compound & space group & system & method & result \\
\hline
Co$_{2}$Mn$_{2}$OS$_{3}$ & C2 & transition: Curie & r2SCAN disordered spins, mean field & mean-field Curie temperature from disordered local moments 659 K \\
RbTi$_{2}$N$_{3}$ & P$\bar{3}$m1 & - & PBEsol, of the electrons alone, at long wavelengths & optical refractive index 3.337; birefringence 1.108 \\